DFT results

r2SCAN+rVV10 gives orthorhombic CsAgSe (Cmcm) a V_zz at the Se nucleus of -17.9 ×10²¹ V/m² and an asymmetry parameter η of the Se EFG tensor of 0.92.
optPBE-vdW gives monoclinic ordered Hf0.5Ti0.5SnS4 (C2/m) an average volume per atom of 23.2 Å^3/atom.
r2SCAN gives orthorhombic Ti5Al3 (Cmmm) a ρλ along the worst axis of 25.9 ×10⁻¹⁶ Ω m².
r2SCAN+rVV10 predicts that trigonal SrLaRh (P3m1) has a R at λ = 450 nm of 44 %, a R at λ = 550 nm of 45 %, a R at λ = 633 nm of 47 % and a R at λ = 650 nm of 48 %.
r2SCAN gives amorphous HfSiO4 with a crystalline IrNi metal gate, with 4.5 O/nm² at the interface (remark: a learned potential made the glass; this method failed its lab check) a WF_eff of 5.720 eV.
r2SCAN+U gives triclinic Ho5V2O12 (P-1) a hole effective mass along [100] of 3.1 m_0.
r2SCAN with the coupling to phonons gives orthorhombic Ti2AlGe3 (Amm2) a γ (r2SCAN, with SOC correction if any) of 5.01 mJ/(mol K²).
r2SCAN predicts that Al on Y's site next to Al on Y's site in cubic Y2O3 (Ia-3) has a complex binding energy (positive = bound) for Al_Y^0 + Al_Y^+ -> (Al_Y-Al_Y)^+ of 0.73 eV, a complex binding energy (positive = bound) for Al_Y^0 + Al_Y^0 -> (Al_Y-Al_Y)^0 of 0.42 eV and a complex binding energy (positive = bound) for Al_Y^- + Al_Y^0 -> (Al_Y-Al_Y)^- of 0.49 eV.
HSE06 + SOC gives triclinic InSnSe3 (P-1) a 300 K intrinsic carrier concentration of 6.3e+20 cm⁻³, a 600 K intrinsic carrier concentration of 6.5e+20 cm⁻³ and a 900 K intrinsic carrier concentration of 7e+20 cm⁻³.
r2SCAN + SOC gives tetragonal MgMnIr4Ga2 (P4/mmm) an orbital magnetic moment of manganese with spins along the b axis of 0.070 Bohr magnetons, an orbital magnetic moment of iridium with spins along the b axis of -0.028 Bohr magnetons and a local orbital moment on Mn for spin quantisation along the a axis of 0.067 Bohr magnetons.
r2SCAN+rVV10 shifted to the HSE06 gap predicts that hexagonal KHg2O2I (P6222) has a direct absorption onset at α = 1 μm⁻¹ of 3.65 eV, a calculated blueshift of the absorption onset from the bandgap of 0.75 eV, a direct absorption onset at α = 10 μm⁻¹ of 3.89 eV, a linear absorption coefficient (direct transitions, 589 nm) of 0.00 per μm and a limiting efficiency of a 0.5-micrometre-thick solar cell based on the direct absorption spectrum of 1.2 %.
r2SCAN predicts that orthorhombic Ba4MgSi2N6 (Fddd) (at 600 kelvin) has a median group velocity of heat-carrying phonons along the direction of lowest thermal conductivity of 1.5 km/s and a median lifetime of phonons carrying heat along the worst-conducting direction of 2.3 ps.
r2SCAN shifted to the HSE06 gap + SOC predicts that trigonal YBiWO6 (P-31c) has a refractive index at 589 nm (E ⊥ c) of 2.54 and a refractive index along the c axis at 589 nm of 2.49.
r2SCAN+rVV10 predicts that monoclinic CsNiPaTe3 (P21/m) has a total DOS at the Fermi energy calculated with SOC of 0.51 per eV per atom.
HSE06 predicts that the point defect Nb_i in sulvanite copper niobium sulfide has a charge-state transition level (+/2+) referenced to the VBM of 0.73 eV, a charge-state transition level (+/2+) under the CBM of 1.90 eV, a charge-state transition level (0/+) referenced to the VBM of 1.97 eV, a charge-state transition level (0/+) under the CBM of 0.65 eV, a charge-state transition level (-/0) referenced to the VBM of 2.44 eV and a charge-state transition level (-/0) under the CBM of 0.19 eV.
PBEsol+DMFT predicts that the point defect Mn_Al in NiAs-type aluminum arsenide (substitution level 1/18) has a maximum long-time d-shell magnetic moment in the paramagnetic phase of 3.537 Bohr magnetons and a highest instantaneous on-site magnetic moment of the d electrons of 3.699 Bohr magnetons.
r2SCAN with HSE06 band edges predicts that the point defect Cu_In in monoclinic Cu3In2GaSe6 (C2) (Wyck. 2a, frac. coords. 0 0.5 0) (remark: further charges may be stable) has a no. of unpaired e⁻ (charge 0) of 2 and a no. of unpaired e⁻ (charge -2) of 0.00.
r2SCAN+rVV10 predicts that P21212 Pd7Se4(010) on F-43m TiPtGe(110) has a minimum atom–atom distance between film and substrate of 2.37 angstrom and an interface dipole potential step ΔV of 0.938 eV.
r2SCAN+rVV10 with HSE06 band edges predicts that the point defect H_i in orthorhombic ordered Mg0.5Cd0.5Te (Pmc21) (in the growth regime where the defect forms most readily) has a ΔE_f(q = +1) with the Fermi energy at the VBM of 0.86 eV and a ΔE_f(q = -1) with the Fermi energy at the VBM of 3.28 eV.
r2SCAN gives orthorhombic Ca3Cu4Sn4 (Immm) a magnetic moment of 0.00 μB per atom.
SevenNet-0 (machine-learned potential) gives orthorhombic Cu2SiO3 (Cmc21) (remark: doubtful) a minimum optical phonon frequency ω_min at the Γ point (imaginary modes negative) of 35.88 cm^-1.
r2SCAN predicts that KH4C2PO6 (P21) has a centroid of the K-projected phonon DOS of 118 cm^-1, a centroid of the H-projected phonon DOS of 1630 cm^-1, a centroid of the C-projected phonon DOS of 904 cm^-1, a centroid of the P-projected phonon DOS of 632 cm^-1 and a centroid of the O-projected phonon DOS of 505 cm^-1.
HISS gives rocksalt cadmium sulphide (+0.5% (110) biaxial strain) a calculated minimum direct band gap of 3.415 eV, a strain energy of 0.461 meV per atom and an average of the two in-plane principal stresses (tension taken as positive) of 0.734 GPa. Measurements on unstrained CdS (wurtzite, P63mc) find a band gap of 2.45 eV.
r2SCAN gives the (001) surface of CaN2 (I4/mmm) (ending in N over Ca) a mean of the two principal surface stresses (tension positive) of 1.4 N/m.